cubic Na3SbTe4 in Pm-3m by PET-OMat-S (machine-learned potential) => unit cell volume (8 atoms) 251.6 Å³
CrWN2 in P63/mmc by MACE-MPA-0 (machine-learned potential) => cell volume V (Z = 2) 74.84 Å³
Cr3Si-type Mo3Sn by PBEsol => unit cell volume 129.6 Å³, number of atoms in the cell 8
trigonal Co3Cu5C in P-3m1 by r2SCAN => unit cell volume 191.7 Å³, number of formula units Z 2
AuCu3-type TmIn3 by r2SCAN => unit cell volume 98.10 Å³, number of formula units Z 1
MnFe3 in P63/mmc by PBE => unit cell volume 85.20 Å³, number of atoms in the cell 8
tetragonal NaCuI2 in P4/mmm by LDA => volume of the conventional unit cell 101.2 Å³, number of atoms in the cell 4
orthorhombic Zr2NbC3 in Fddd by r2SCAN => cell volume V 1189 Å³, number of formula units Z 16, volume per atom 12.39 Å³
monoclinic In3AlN3Sb in Pm by PET-MAD-S 1.6 (machine-learned potential) => volume of the conventional unit cell (8 atoms) 151.2 Å³, volume per atom 18.90 Å³
orthorhombic Sc2TaNbO8 in Pnc2 by PBEsol => unit cell volume 274.8 Å³, number of atoms in the cell 24, volume per atom 11.45 Å³
tetragonal Li3UO4 in I4/mmm by PBEsol => cell volume 164.9 Å³, number of formula units Z 2
Hf3Ga2 in P4/mbm by HSE06 => unit-cell volume (Z = 2) 193.7 Å³